DFT-HSE06 gives an In interstitial (In_i) in Bi3In5S12 (space group No. 12) a (3+/+) charge transition level above the VBM of 1.13 eV and a (3+/+) charge transition level below the CBM of 0.96 eV.